{"compound": "tetragonal La2Pd3AgAl4", "space_group": "P-4m2, #115", "method": "r²SCAN", "remark": "metallic, and in good metals electrons carry most of the heat", "ratio of bulk modulus to shear modulus": 5.03, "longitudinal wave velocity [km s⁻¹]": 4.31, "shear wave velocity [km s⁻¹]": 1.71, "v_m [km s⁻¹]": 1.94, "T_D [K]": 212, "minimum lattice thermal conductivity [W/(m K)]": 0.58}
{"compound": "orthorhombic NiPd2Sb2", "space_group": "Ibam, #72", "method": "r²SCAN", "remark": "metallic, and in good metals electrons carry most of the heat", "ratio of bulk modulus to shear modulus": 2.93, "longitudinal wave velocity [km s⁻¹]": 4.19, "shear wave velocity [km s⁻¹]": 2.03, "v_m [km s⁻¹]": 2.28, "T_D [K]": 260, "minimum lattice thermal conductivity [W/(m K)]": 0.67}
{"compound": "2H-AuAlO2", "method": "r²SCAN", "ratio of bulk modulus to shear modulus": 2.51, "longitudinal wave velocity [km s⁻¹]": 5.59, "shear wave velocity [km s⁻¹]": 2.85, "v_m [km s⁻¹]": 3.19, "T_D [K]": 426, "minimum lattice thermal conductivity [W/(m K)]": 1.3}
{"compound": "monoclinic SrYAgS3", "space_group": "C2/m, #12", "method": "r²SCAN", "ratio of bulk modulus to shear modulus": 2.03, "longitudinal wave velocity [km s⁻¹]": 4.83, "shear wave velocity [km s⁻¹]": 2.64, "v_m [km s⁻¹]": 2.94, "T_D [K]": 306, "minimum lattice thermal conductivity [W/(m K)]": 0.69}
{"compound": "monoclinic Y3IrI3", "space_group": "P2_1/m, #11", "method": "r²SCAN+rVV10", "remark": "metallic, and in good metals electrons carry most of the heat", "ratio of bulk modulus to shear modulus": 1.54, "longitudinal wave velocity [km s⁻¹]": 2.91, "shear wave velocity [km s⁻¹]": 1.71, "v_m [km s⁻¹]": 1.90, "T_D [K]": 178, "minimum lattice thermal conductivity [W/(m K)]": 0.35}
{"compound": "tetragonal BaRhAgSb2", "space_group": "P4/nmm, #129", "method": "r²SCAN+rVV10", "remark": "metallic, and in good metals electrons carry most of the heat", "ratio of bulk modulus to shear modulus": 2.25, "longitudinal wave velocity [km s⁻¹]": 3.95, "shear wave velocity [km s⁻¹]": 2.09, "v_m [km s⁻¹]": 2.33, "T_D [K]": 239, "minimum lattice thermal conductivity [W/(m K)]": 0.53}
{"compound": "La6Sn2ON", "space_group": "Fm-3m", "method": "r²SCAN+rVV10", "remark": "metallic, and in good metals electrons carry most of the heat", "ratio of bulk modulus to shear modulus": 1.82, "longitudinal wave velocity [km s⁻¹]": 4.35, "shear wave velocity [km s⁻¹]": 2.45, "v_m [km s⁻¹]": 2.73, "T_D [K]": 274, "minimum lattice thermal conductivity [W/(m K)]": 0.59}
{"compound": "Y8AsP3Te4", "space_group": "R-3m", "method": "r²SCAN+rVV10", "remark": "metallic, and in good metals electrons carry most of the heat", "ratio of bulk modulus to shear modulus": 1.54, "longitudinal wave velocity [km s⁻¹]": 5.10, "shear wave velocity [km s⁻¹]": 3.01, "v_m [km s⁻¹]": 3.33, "T_D [K]": 335, "minimum lattice thermal conductivity [W/(m K)]": 0.71}
{"compound": "SrRhCuSi2", "space_group": "I-4m2", "method": "r²SCAN", "remark": "metallic, and in good metals electrons carry most of the heat", "ratio of bulk modulus to shear modulus": 1.80, "longitudinal wave velocity [km s⁻¹]": 5.28, "shear wave velocity [km s⁻¹]": 2.98, "v_m [km s⁻¹]": 3.32, "T_D [K]": 380, "minimum lattice thermal conductivity [W/(m K)]": 0.92}
{"compound": "monoclinic Ba3(PO4)2", "space_group": "P2_1/c, #14", "method": "r²SCAN", "ratio of bulk modulus to shear modulus": 2.44, "longitudinal wave velocity [km s⁻¹]": 3.41, "shear wave velocity [km s⁻¹]": 1.76, "v_m [km s⁻¹]": 1.97, "T_D [K]": 215, "minimum lattice thermal conductivity [W/(m K)]": 0.52}
{"compound": "Ta4NbCr", "space_group": "P4/mmm", "method": "r²SCAN", "remark": "metallic, and in good metals electrons carry most of the heat", "ratio of bulk modulus to shear modulus": 3.10, "longitudinal wave velocity [km s⁻¹]": 4.43, "shear wave velocity [km s⁻¹]": 2.10, "v_m [km s⁻¹]": 2.37, "T_D [K]": 274, "minimum lattice thermal conductivity [W/(m K)]": 0.73}
{"compound": "Ti2SnO6", "space_group": "P-31m", "method": "r²SCAN", "ratio of bulk modulus to shear modulus": 1.86, "longitudinal wave velocity [km s⁻¹]": 8.45, "shear wave velocity [km s⁻¹]": 4.73, "v_m [km s⁻¹]": 5.26, "T_D [K]": 710, "minimum lattice thermal conductivity [W/(m K)]": 2.0}